Simulation summary

MnCuZn₆ [Fm3̄m] by PBEsol (remark: not the ground state) -> cell volume 417.6 Å³, number of atoms in the cell 32, volume per atom 13.05 Å³